Simulation summary

When monoclinic HfTaZrSi6 (P2) is calculated with vdW-DF-cx, the DOS within ~0.2 eV of E_F is 0.273 states/eV per atom.

We ran r2SCAN+rVV10 on hexagonal KCuTe (P63/mmc) and found that its in-plane (ab) hole effective mass is 0.27 m0 and its m_h* along c is 5.1 m0.

When Fr2Cd2S3 (C2/m) is calculated with r2SCAN+rVV10, the energy separation ΔE to the next valence band is 0.29 eV.

We ran HSE06 on Ta_U in tetragonal K2UO4 (I4/mmm) and found that its ε(+/0) − E_v is 1.56 eV, its E_c − ε(+/0) is 2.36 eV, its ε(0/−) − E_v is 1.57 eV and its E_c − ε(0/−) is 2.34 eV.

We ran r²SCAN on orthorhombic Ca2Au3In5 (Cmc21) and found that its plasma frequency is 3.96 eV, its v_F,rms is 5.85 ×10⁵ m/s, its ρ_0λ product is 19.7 ×10⁻¹⁶ Ω m², its smallest intraband plasma frequency is 2.59 eV, its ħω_p (max) is 5.02 eV and its ρλ along the most favorable axis is 12.8 ×10⁻¹⁶ Ω m².

When monoclinic YCoSn (C2/m) is calculated with r²SCAN, the density of states at the Fermi level with spin-orbit coupling is 0.54 per eV per atom.

When orthorhombic CsKCu2I4 (I222) is calculated with r2SCAN+rVV10, the ⟨V_Bader⟩(Cs) is 37.8 Å³, the ⟨V_Bader⟩(K) is 23.9 Å³, the ⟨V_Bader⟩(Cu) is 20.1 Å³ and the ⟨V_Bader⟩(I) is 51.4 Å³.

When monoclinic TlNi(SO4)2 (C2/m) is calculated with r2SCAN+U, the zz component of the S electric-field-gradient tensor in its principal axis system is -1.85 ×10²¹ V/m², the quadrupole asymmetry parameter for sulfur is 0.50, the abs(C_Q) for S is 3.10 MHz and the highest S NQR frequency is 1.61 MHz.